Simulation summary

crystal	space group	system	theory	result
hexagonal V2Cu3Sb4	P63/mmc, No. 194	(11-20) face	DFT (r2SCAN)	adsorption energy of H2O by r2SCAN -0.85 eV; adsorption energy of NH3 by r2SCAN -1.25 eV; adsorption energy of H2O less that of NH3 by r2SCAN 0.393 eV
cubic Rh2ZnAl	Fm-3m, No. 225	(110) face	DFT (r2SCAN)	adsorption energy of H2O by r2SCAN -0.40 eV